Computed values

| Compound | Symmetry | Theory | Result |
|---|---|---|---|
| Zr4RuRh | P4/mmm | PET-OMAD-S (machine-learned potential) | cell volume V 110.9 Å³; number of formula units Z 1; volume per atom 18.49 Å³ |
| K4Tc2NCl9 | P4/mmm | r2SCAN+rVV10 | cell volume V (16 atoms) 417.0 Å³ |